Calculated properties

Crystal, Symmetry, Method, Result
SiO2, I41/amd, revPBE+D3(BJ), conventional cell volume (12 atoms) 102.3 Å³; volume per atom 8.526 Å³
ordered Hf0.5Ti1.5CN, R3m, DFT (PBEsol), "conventional cell volume (hexagonal axes, 24 atoms) 244.4 Å³"
CuSn4, P3_121, hybrid DFT (HSE06), conventional cell volume 366.2 Å³; number of formula units Z 3; volume per atom 24.42 Å³
InAlSbAs, R3m, PBEsol+D3(BJ), conventional cell volume (hexagonal axes) 667.5 Å³; number of formula units Z 6; volume per atom 27.81 Å³
Tb4PdGa12, Im-3m, DFT (r2SCAN), conventional cell volume 631.0 Å³; number of atoms in the cell 34
Ti3HfO, Pm-3m, DFT (PBEsol), conventional cell volume 73.04 Å³; number of formula units Z 1
BPN2, P2_1, DFT (r2SCAN), conventional cell volume 75.36 Å³; number of atoms in the cell 8
cristobalite-type GeO2, P4_12_12, DFT (PBE), conventional cell volume 188.7 Å³; number of formula units Z 4; volume per atom 15.72 Å³
rhombohedral GeSe, -, optB88-vdW, "conventional cell volume (hexagonal axes, Z = 3) 149.0 Å³"
Sr2AgZn, Pm, hybrid DFT (HSE06), conventional cell volume (Z = 1) 131.9 Å³
Cd3S2Se, P-3m1, PET-OMAD-S (machine-learned potential), conventional cell volume 123.5 Å³; number of formula units Z 1
Zr3Ni, P4/mmm, hybrid DFT (HSE06), conventional cell volume (Z = 1) 78.05 Å³; volume per atom 19.51 Å³